First-principles data

trigonal WNbS2Se2 (space group #156)
functional: GFN1-xTB (tight binding)
cell volume: 208.3 Å³
number of formula units Z: 2